Calculated properties

Formula, Symmetry, Theory, Remark, Result
LaYO2(O2), "Cm, No. 8", r2SCAN, signs depend on the cell's orientation, piezoelectric coefficient e31 0.13 C/m²; piezoelectric coefficient e32 0.11 C/m²; piezoelectric coefficient e33 -0.16 C/m²; piezoelectric coefficient e35 -0.14 C/m²
TiV3O8, "Cc, No. 9", r2SCAN+U and HSE06, signs depend on the cell's orientation, piezoelectric coefficient e11 0.25 C/m²; piezoelectric coefficient e12 0.25 C/m²; piezoelectric coefficient e13 0.03 C/m²; piezoelectric coefficient e15 0.18 C/m²; piezoelectric coefficient e24 -0.03 C/m²; piezoelectric coefficient e26 -0.07 C/m²
BaMg3GeN4, "Cm, No. 8", r2SCAN, signs depend on the cell's orientation, piezoelectric coefficient e11 -0.09 C/m²; piezoelectric coefficient e12 0.05 C/m²; piezoelectric coefficient e13 0.23 C/m²; piezoelectric coefficient e15 -0.25 C/m²; piezoelectric coefficient e24 -0.36 C/m²; piezoelectric coefficient e26 0.01 C/m²
BaAg2SiSe3S, "P1, No. 1", r2SCAN+rVV10 and r2SCAN, signs depend on the cell's orientation, piezoelectric coefficient e11 0.18 C/m²; piezoelectric coefficient e12 -0.02 C/m²; piezoelectric coefficient e13 0.05 C/m²; piezoelectric coefficient e14 0.04 C/m²; piezoelectric coefficient e15 0.02 C/m²; piezoelectric coefficient e16 -0.08 C/m²
AgVP2Se6, P1, r2SCAN+rVV10 and HSE06, signs depend on the cell's orientation, piezoelectric coefficient e11 -0.06 C/m²; piezoelectric coefficient e12 -0.05 C/m²; piezoelectric coefficient e13 -0.01 C/m²; piezoelectric coefficient e14 0.01 C/m²; piezoelectric coefficient e15 -0.02 C/m²; piezoelectric coefficient e16 -0.13 C/m²
Sr2V3O9, "Cc, No. 9", r2SCAN+U and HSE06, signs depend on the cell's orientation, piezoelectric coefficient e31 -0.16 C/m²; piezoelectric coefficient e32 -0.16 C/m²; piezoelectric coefficient e33 -0.44 C/m²; piezoelectric coefficient e35 -0.26 C/m²
Ca3(SeO4)(TeO3)2, "P21, No. 4", r2SCAN, signs depend on the cell's orientation, piezoelectric coefficient e14 0.12 C/m²; piezoelectric coefficient e16 0.19 C/m²; piezoelectric coefficient e21 0.21 C/m²; piezoelectric coefficient e22 0.01 C/m²; piezoelectric coefficient e23 0.09 C/m²; piezoelectric coefficient e25 0.01 C/m²
GaAl7N8, "Cm, No. 8", r2SCAN, signs depend on the cell's orientation, piezoelectric coefficient e31 0.00 C/m²; piezoelectric coefficient e32 0.01 C/m²; piezoelectric coefficient e33 -0.01 C/m²; piezoelectric coefficient e35 0.31 C/m²